DFT results

Task: estimate the r²SCAN result for Ag5PSe4Cl2 (Amm2).
Answer: average electron effective mass 0.22 m_0